MoO6Sr3 (No. 12)
functional: PET-MAD-S 1.6 (machine-learned potential)
unit cell volume (20 atoms): 295.8 Å³
volume per atom: 14.79 Å³

BaTiO3 (Amm2)
functional: optB88-vdW
cell volume: 132.6 Å³
number of formula units Z: 2
volume per atom: 13.26 Å³

AsBiO3 (No. 9)
functional: r2SCAN+rVV10
volume of the conventional unit cell: 320.0 Å³
number of formula units Z: 4

RbPS3 (Immm)
functional: DFT-PBEsol
unit cell volume (20 atoms): 540.0 Å³